Computed values

According to r2SCAN, the (100) surface of Tb3Al2 [P42/mnm] (ending in 2 Al over Tb and, on the other side, ending in 2 Tb over 2 Al) has a mean surface energy of 1.17 J/m² and a mean tensile surface stress averaged over directions of 0.8 N/m.
According to LDA, monoclinic InGa3As2Sb2 [Pm] has a volume of 26.2 Å³ per atom.